Simulation summary

Formula; Space group; Theory; Remark; Result
TiHfPb₂O₆; P4mm; PBE; -; "cell volume (10 atoms) 138.2 Å³; volume per atom 13.82 Å³"
NbTiO₂; P4mm; r2SCAN; -; unit-cell volume (12 atoms) 142.1 Å³
InY₄N₃; P6₃/mmc; r²SCAN+rVV10; -; "unit cell volume 283.4 Å³; number of formula units Z 2"
ZnSiSbAs; I212121; LDA; -; "conventional cell volume 383.4 Å³; number of formula units Z 4; volume per atom 23.96 Å³"
YNaRb₂H₆; Fm3̄m; r2SCAN; -; "conventional cell volume 735.6 Å³; number of formula units Z 4"
alpha-ThSi2-type lanthanum disilicide; -; PBE+D3; -; "volume of the conventional unit cell 250.8 Å³; number of formula units Z 4"
arsenic; Pm3̄m; rev-vdW-DF2; doubtful: two programs disagree under rev-vdW-DF2; "conventional cell volume 20.44 Å³; number of atoms in the cell 1"
TiMo₂S₃Se₃; R3; LDA; -; "volume of the unit cell (hexagonal axes, Z = 3) 482.6 Å³; volume per atom 17.87 Å³"